Computed values

Task: estimate the r²SCAN+rVV10 with HSE06 band edges result for a vertical W₀.₇₅Mo₀.₂₅Se₂/MoSe₂ heterostructure of monolayers.
Answer: barrier height for electrons going from MoSe2 to W0.75Mo0.25Se2 0.234 eV

Task: estimate the r²SCAN+rVV10 with HSE06 band edges result for a vertical SnS/CdPSe₃ heterostructure of monolayers.
Answer: barrier height for electrons going from CdPSe₃ to SnS 0.869 eV

Task: estimate the r²SCAN+rVV10 with HSE06 band edges result for WTe2 on MoTe2.
Answer: barrier height for electrons going from MoTe₂ to WTe₂ 0.090 eV

Task: estimate the r²SCAN+rVV10 with HSE06 band edges result for a vertical WS₂/SnSb₂Te₄ heterostructure of monolayers.
Answer: barrier height for electrons going from SnSb₂Te₄ to WS₂ 0.650 eV

Q: What does r²SCAN+rVV10 with HSE06 band edges give for a vertical PtSeTe/SnS heterostructure of monolayers?
A: The barrier height for electrons going from SnS to PtSeTe is -0.665 eV.

Task: estimate the r²SCAN+rVV10 with HSE06 band edges result for a vertical PdSe₂/WS₂ heterostructure of monolayers.
Answer: barrier height for electrons going from WS₂ to PdSe₂ 0.0623 eV

Task: estimate the r²SCAN+rVV10 with HSE06 band edges result for a vertical GaS/ZrNCl heterostructure of monolayers.
Answer: barrier height for electrons going from ZrNCl to GaS 1.02 eV